Compound & Symmetry & Functional & Result \\
\hline
AgScSe₂ (101̄0) (P3̄m1)/Na₂Se (110) (Fm3̄m) stack & - & r²SCAN+rVV10 with HSE06 band edges & barrier height for holes going from the film to the substrate 1.27 eV; barrier height for electrons going from the substrate to the film -0.33 eV \\
Ti₃C₂P & P6₃/mmc, #194 & r²SCAN & L* value 77; CIE 1976 a* coordinate 4; b* 2; C* 4 \\
Cr₃SeI₄Cl₃ & P3m1, #156 & r²SCAN+U+rVV10 & average chromium spin moment with its induced spin polarisation included 3 μB \\
GaSiP₃ & Pnma, #62 & r²SCAN & E_f -0.20 eV/atom \\